First-principles data

With r2SCAN+rVV10, we obtain for Sn₁₅RuTe₁₆ (#160) a cell volume V (hexagonal axes) of 2966 Å³ and a number of atoms in the cell of 96. With MACE-MPA-0 (machine-learned potential), we obtain for Ti₃MoN₂ (#44) a unit-cell volume (Z = 2) of 150.5 Å³ and a volume per atom of 12.55 Å³. With r2SCAN, we obtain for TlZnGaO₄ (#160) a unit cell volume (hexagonal axes) of 257.5 Å³, a number of formula units Z of 3 and a volume per atom of 12.26 Å³. Calculations on ZrGeSi2O8 (Pm) with MACE-MPA-0 (machine-learned potential) yield a unit cell volume (Z = 1) of 116.0 Å³. Calculations on Zr₆Sn₂O (#128) with r2SCAN yield a unit cell volume of 361.3 Å³, a number of atoms in the cell of 18 and a volume per atom of 20.07 Å³. With r2SCANh, we obtain for La₇Cu₈RhO₁₆ (#12) a volume of the unit cell of 1094 Å³ and a number of atoms in the cell of 64. Calculations on NaPF6 (R-3) with r2SCAN0 yield a cell volume (hexagonal axes, Z = 3) of 304.8 Å³. Calculations on Zn4Ga2O7 (P63/mmc) with SevenNet-l3i5 (machine-learned potential) yield a volume of the conventional unit cell of 304.2 Å³ and a number of formula units Z of 2. With r2SCAN, we obtain for CoNi3 (I4/mmm) a unit-cell volume (Z = 4) of 169.3 Å³ and a volume per atom of 10.58 Å³. Calculations on MgVRu₂ (#123) with MS-PBEl yield a cell volume V of 56.71 Å³, a number of atoms in the cell of 4 and a volume per atom of 14.18 Å³. Calculations on AgHf₂N₃ (#164) with r2SCAN yield a conventional cell volume (Z = 1) of 76.50 Å³. With r2SCAN, we obtain for MgAuSb (#186) a unit cell volume (6 atoms) of 135.9 Å³ and a volume per atom of 22.66 Å³. With r2SCAN+rVV10, we obtain for FePt3Ga (C2/c) a cell volume of 288.6 Å³, a number of atoms in the cell of 20 and a volume per atom of 14.43 Å³. Calculations on KLiCdO₂ (#12) with PBEsol yield a conventional cell volume (20 atoms) of 302.3 Å³. With WC, we obtain for AgCu₄NiSn₂ (#160) a unit-cell volume (hexagonal axes) of 345.7 Å³ and a number of formula units Z of 3. With SevenNet-0 (machine-learned potential), we obtain for InZrCN (#123) a cell volume V (Z = 1) of 51.73 Å³.